| Formula | Space group | Functional | Result |
|---|---|---|---|
| Sr2Pb2HoCu3O8 | #14 | r2SCAN | elastic constant (C46) 0.0 GPa |
| La3ScS6 | #148 | r2SCAN+rVV10 | elastic constant (C15) 4.0 GPa |